| formula | symmetry | method | Curie-Weiss temperature θ_CW [K] |
|---|---|---|---|
| tetragonal Cs3VOF5 | I4mm | r2SCAN+U | -0.23 |
| trigonal LaAlIrO6 | P-31c | r²SCAN | -213 |
| NaZnFe2(PO4)3 | P212121 | r2SCAN+U | -64 |